amorphous Si0.75Ba0.25O0.68N0.71
functional: r2SCAN+rVV10
remark: a learned potential made the glass
volumetric mass density: 3.65 g/cm³

amorphous Se65Ge20Ga15
functional: r2SCAN+rVV10
remark: a learned potential made the glass
volumetric mass density: 4.40 g/cm³